ordered As0.5P0.5Bi2 (No. 8) by LDA -> volume of the conventional unit cell 351.3 Å³, number of atoms in the cell 12
Sr2MnAlAsO3 (No. 129) by r2SCAN -> unit cell volume 242.9 Å³, number of formula units Z 2, volume per atom 15.18 Å³